compound & symmetry & theory & width of the hyperbolic frequency range [eV] & mean interband ε″ (800–2500 nm) \\
\hline
SrCaBiF$_2$ & No. 107 & r²SCAN & 2.26 & 0.14 \\